Calculated properties

cubic antiperovskite K₃OI by r2SCAN with spin–orbit coupling → VB split-off energy 0.029 eV, SOC-induced valence-band spin splitting 0.00 meV, spin-splitting parameter α of the valence band 0.00 eV Å, conduction-electron spin splitting 0.00 meV, spin-splitting coefficient αCB 0.00 eV Å